Computed values

- rhombohedral LaAlO$_3$ (10$\bar{1}$4)/orthorhombic perovskite NdGaO$_3$ (100) interface: r2SCAN+rVV10 work per unit area to separate the interface into two free surfaces 3.71 J/m2, smallest cross-interface atomic separation 1.91 Å, interfacial dipole -0.447 eV
- Hf$_4$NiAl(1 0 1) (P4/mcc), 8.1 Å thick: SOGGA electronic density of states near the Fermi level (within about 0.2 eV) 1.102 states/eV per atom
- iron distannide (Fddd): r2SCAN computed E$_g$ 0.00 eV
- Mn$_4$Al$_3$Si (P4/mmm): PBEsol+SOC magnetization M 0.76 μ_B/atom